orthorhombic La$_2$NiCu$_3$ (Pmm2, no. 25); PBEsol; electron-phonon coupling constant λ: 0.547; electrons' mean free path at 300 K: 4.287 nm
cubic WSi (P2$_1$3, no. 198); PBEsol; electron-phonon coupling constant λ: 0.913; electrons' mean free path at 300 K: 1.849 nm
orthorhombic V$_2$Al (Cmcm, no. 63); r²SCAN; electron-phonon coupling constant λ: 0.500; electrons' mean free path at 300 K: 2.598 nm
orthorhombic Ta$_2$NbAsP$_2$ (Amm2, no. 38); r²SCAN (remark: doubtful); electron-phonon coupling constant λ: 0.083; electrons' mean free path at 300 K: 23.44 nm